Simulation summary

Within HSE06 with spin–orbit coupling, HgCu2GeTeSe3 (space group Cm, No. 8) is found to have an electron effective mass along the lightest direction of 0.067 mₑ, an electron effective mass along the heaviest direction of 0.077 mₑ, a density-of-states mass of conduction electrons of 0.062 mₑ, a 300 K effective density of conduction-band states N_C of 3.9e+17 cm^-3, a valence-band hole effective mass of 0.49 mₑ and a minimum hole effective mass over all directions of 0.37 mₑ.

Within HSE06 with spin–orbit coupling, stannite ZnCu2GeTe4 is found to have an electron effective mass along the lightest direction of 0.23 mₑ, an electron effective mass along the heaviest direction of 0.25 mₑ, a density-of-states mass of conduction electrons of 0.34 mₑ, a 300 K effective density of conduction-band states N_C of 5.1e+18 cm^-3, a valence-band hole effective mass of 0.37 mₑ and a minimum hole effective mass over all directions of 0.35 mₑ.